Mg3HgS4 [Pmn21] was studied in r2SCAN with HSE06 band edges, where its p-type pinning level above the valence band edge equals 0.54 eV and its depth of the n-type pinning level below E_C equals 0.21 eV. Within r2SCAN with HSE06 band edges, triclinic Cu₂ZnSnSe₃S [P1] is found to have a p-type pinning level above the valence band edge of 0.07 eV and a depth of the n-type pinning level below E_C of 0.25 eV. Within r2SCAN+rVV10 with HSE06 band edges, ZrS3 [Cmcm] is found to have a p-type pinning level above the valence band edge of -0.37 eV and a depth of the n-type pinning level below E_C of -0.60 eV. SiAs4Se8 [F-43m] was studied in r2SCAN+rVV10 with HSE06 band edges, where its p-type pinning level above the valence band edge equals -0.14 eV and its depth of the n-type pinning level below E_C equals 0.39 eV. Within r2SCAN with HSE06 band edges, AgZn3GaS5 [P1] is found to have a p-type pinning level above the valence band edge of 0.70 eV and a depth of the n-type pinning level below E_C of 0.91 eV. rhombohedral In₃AlO₆ (indium aluminum oxide) [R3̄] was studied in r2SCAN with HSE06 band edges, where its p-type pinning level above the valence band edge equals 0.94 eV and its depth of the n-type pinning level below E_C equals -1.38 eV. Within r2SCAN+rVV10 with HSE06 band edges, orthorhombic Cd₄Te₃S [Pmn2₁] is found to have a p-type pinning level above the valence band edge of -0.21 eV and a depth of the n-type pinning level below E_C of -0.41 eV. Zn2Si2As3P [C2] was studied in r2SCAN with HSE06 band edges, where its p-type pinning level above the valence band edge equals -0.29 eV and its depth of the n-type pinning level below E_C equals 0.34 eV. orthorhombic Mg₂ZnO₃ (magnesium zinc oxide) [Cmc2₁] was studied in r2SCAN with HSE06 band edges (remark: only lower bounds), where its p-type pinning level above the valence band edge equals 0.13 eV and its depth of the n-type pinning level below E_C equals -0.90 eV. triclinic Hf₃TiO₈ (hafnium titanium oxide) [P1̄] was studied in r2SCAN with HSE06 band edges (remark: only lower bounds), where its p-type pinning level above the valence band edge equals 1.04 eV and its depth of the n-type pinning level below E_C equals -0.13 eV. Within r2SCAN with HSE06 band edges, monoclinic Sr₂BiScO₆ (strontium bismuth scandium oxide) [P2₁/c] is found to have a p-type pinning level above the valence band edge of 1.39 eV and a depth of the n-type pinning level below E_C of 1.00 eV.